Computed values

MS2 predicts that SrRuNiSi2 (I-4m2, No. 119) has a conventional cell volume of 169.7 Å³ and a number of formula units Z of 2. DFT-r2SCAN gives ZrTi (Amm2, No. 38) a cell volume V of 407.8 Å³, a number of formula units Z of 10 and a volume per atom of 20.39 Å³.